First-principles data

ZrS₂ (zirconium disulphide) (R-3m) by rVV10 => m_e* 0.57 mₑ
Ti₁₂In₃Ga (P4/mmm) by DFT (r2SCAN) => modulus of rigidity (G) 38.4 GPa, E 102 GPa, Poisson's ratio σ 0.33, calculated density 5.63 g/cm3, B 102 GPa, universal anisotropy 7.9
Mg₂Al₂S₅ (P-3m1) by TASK => calculated E_g,dir^TASK − E_g,fund^TASK 0.59 eV
Fm-3m ScSe(100) on P4/nmm BiOI(001) by r²SCAN+rVV10 (remark: this method failed a lab check: work of separation) => interface separation energy 0.77 J/m2
Sr₂CoZnN(110) surface (P4/mmm), outermost layer half a layer of Sr, subsurface CoZnN by DFT (r2SCAN) => average surface stress (f_xx + f_yy)/2 (positive in tension) 0.8 N/m
CdZn2Sb3 (P21/c), temperature: 600, bands: hse06, carriers: holes, doping: 19 by phonons at Γ and the response to a field (r²SCAN) => static permittivity entered in the AMSET transport calculation 26.5, effective polar-mode energy E_po 14 meV
rhombohedral Cr2S3 (R-3), at 300 K by DFT (r2SCAN) => frequency at 50% cumulative lattice thermal conductivity 78 cm⁻¹, frequency at 90% cumulative lattice thermal conductivity 157 cm⁻¹
C₉H₁₀N₄O₃ (P-1) by r²SCAN+rVV10 => minimum H–N interatomic distance 1.03 angstrom, minimum C–H interatomic distance 1.08 angstrom, minimum C–N interatomic distance 1.15 angstrom, minimum C–O interatomic distance 1.23 angstrom
Mg₂Zn₃SeS₄ (I-4m2), F_Se defect, growth conditions most conducive to defect formation by r²SCAN with HSE06 band edges => midgap formation energy 1.12 eV
amorphous Si79Ti13Al8 oxide by r²SCAN+rVV10 (remark: a learned potential made the glass; this method failed its lab check; its conductivities tend to be low) => κ_AF(300 K) 0.915 W/m·K, thermal diffusivity coefficient at 300 K 0.538 mm²/s
BaCu(CO₃)F₂ (Pbcm) by DFT (r2SCAN) => square root of the a-axis mean-square displacement of C at 298 K 0.080 angstrom, √⟨u_b²⟩ of C at 298 K 0.073 angstrom, u_rms,∥c(C, 298 K) 0.094 angstrom, square root of the a-axis mean-square displacement of O at 298 K 0.090 angstrom, √⟨u_b²⟩ of O at 298 K 0.083 angstrom, u_rms,∥c(O, 298 K) 0.122 angstrom
Eu₅O₄(SeO₃)₂Cl₃ (C2/m) by DFT (r2SCAN) => minimum Se–O interatomic distance 1.67 angstrom, minimum Eu–O interatomic distance 2.26 angstrom, minimum Eu–Cl interatomic distance 2.89 angstrom
FrScO₂ (P6₃/mmc) by PET-MAD-S 1.6 (machine-learned potential) => frequency of the lowest Γ-point optical mode (negative values denote imaginary frequencies) 32.55 cm⁻¹
P63/mmc Cd(0001) on P4/nmm PrOI(001) by r²SCAN+rVV10 => shortest nearest-neighbour distance across the interface 3.66 angstrom, interfacial dipole 0.24 eV
D022 MoNi3 (I4/mmm), (100) surface, 5.3 Å film by DFT (r2SCAN) => work function 4.7 eV
YPt₂Al₅ (Immm) by DFT (r2SCAN) => ħω_p (intraband, unscreened) 5.13 eV, lowest of the three principal unscreened plasma energies 4.92 eV, energy of the lowest plasmon mode 16.29 eV, quasi-static Q_LSPR (−ε_1/ε_2) at 633 nm 0.02, α_s (opaque sample) 39 %, visible transmittance T_vis at a film thickness of 10 nm 17 %
Hg4STe3 (P-4m2) by DFT (PBEsol) => modulus of rigidity (Hill average) 13.64 GPa, Young's modulus E in the Hill approximation 37.20 GPa, elastic stiffness coefficient c11 70.26 GPa, elastic stiffness coefficient c12 27.38 GPa, elastic stiffness coefficient c13 39.84 GPa
rhombohedral Sb (01-15) on monoclinic La₂Si₂O₇ (100) by r²SCAN+rVV10 => shortest nearest-neighbour distance across the interface 3.21 angstrom, interfacial dipole 0.52 eV
PdB₂S₄O₁₆ (P-1) by r²SCAN+rVV10 => single-crystal elastic constant C11 32.0 GPa, single-crystal elastic constant C12 10.0 GPa, single-crystal elastic constant C13 17.3 GPa, single-crystal elastic constant C22 91.9 GPa, single-crystal elastic constant C23 35.6 GPa, single-crystal elastic constant C33 69.2 GPa
In₃IBr₂ (I4/mmm) by r²SCAN+rVV10 => m_e* (DOS) 0.76 mₑ, N_c at 300 K 1.7e+19 cm^-3, ΔE to next CB 0.37 eV, effective mass of holes 0.27 mₑ, density-of-states mass m_d* for holes 0.74 mₑ, N_v at 300 K 1.6e+19 cm^-3
SrIr₂O₄ (Pnma) by DFT (r2SCAN) => incompressibility 202 GPa
Rb₃CeF₇ (Cm) by DFT (r2SCAN) => per-atom electron population of the occupied F(2p) states 5.6, barycentre of the filled part of the F 2p band referenced to the valence band edge E_v -0.81 eV
CsCd₄P₃ (P4/mmm) by r²SCAN+rVV10 => energy separation between the two highest valence bands 0.05 eV
MnZrF₆ (manganese hexafluorozirconate) (R-3) by r²SCAN+U => u_rms,∥c(Mn, 298 K) 0.098 angstrom, r.m.s. amplitude of thermal vibration of Mn transverse to the c-axis at T = 298 K 0.104 angstrom, u_rms,∥c(Zr, 298 K) 0.092 angstrom, r.m.s. amplitude of thermal vibration of Zr transverse to the c-axis at T = 298 K 0.098 angstrom, u_rms,∥c(F, 298 K) 0.160 angstrom, r.m.s. amplitude of thermal vibration of F transverse to the c-axis at T = 298 K 0.155 angstrom